First-principles data

Calculations on Sr2CaInN (space group P4/mmm) with r2SCAN+rVV10 yield an elastic stiffness C11 of 82.1 GPa, an elastic stiffness C12 of 22.2 GPa, an elastic stiffness C13 of 26.9 GPa, an elastic stiffness C33 of 96.6 GPa, an elastic stiffness C44 of 38.4 GPa and an elastic stiffness C66 of 24.2 GPa.